DFT (r2SCAN) gives monoclinic CaCeN₄Y₂ (space group P2/m) a closest Ce–N contact distance of 2.37 Å, a closest Y–N contact distance of 2.39 Å and a closest Ca–N contact distance of 2.49 Å.
DFT (PBEsol) gives α-GeTe (space group R3m) (+1% uniaxial strain along [11-20]) a lowest optical phonon frequency at Γ (imaginary shown as negative) of 69.92 cm-1, a direction-averaged lattice contribution to the thermal conductivity at 300 K of 3.710 W/(m·K), a κ_L perpendicular to c at 300 K of 4.019 W/(m·K), a c-axis κ_lat at 300 K of 3.092 W/(m·K) and an isotopically pure lattice thermal conductivity κ_pure at 300 K, averaged over x, y and z of 3.790 W/(m·K). Experimentally, GeTe (R3m) has a thermal conductivity of 3 W/(m K) (1e+21 carriers per cm³, 300 K, lattice part, pristine, p-type). Experimentally, unstrained GeTe (R3m) has a thermal conductivity of 7 W/(m K) (300 K) and a thermal conductivity of 8 W/(m K) (300 K).